First-principles data

Calculations on PtGa₂ on diamond(001) with r2SCAN with HSE06 band edges (remark: this method failed its lab check) yield an n-type Schottky barrier of 4.75 eV and a p-type Schottky barrier of 0.54 eV.

Calculations on Cl on the O site in calcium tartrate (C₄H₄CaO₆) (C2/c, monoclinic) (Wyckoff position 8f (0.1, 0.46, 0.8)) with r2SCAN+rVV10 with HSE06 band edges yield a FWHM at room temperature of the luminescence from hole capture by a centre of charge 0 of 1.02 eV.